Hf6IrSn2 in #189 | r²SCAN | mean Bader charge (Hf) 1.03 e | mean Bader charge (Ir) -2.80 e | mean Bader charge (Sn) -1.69 e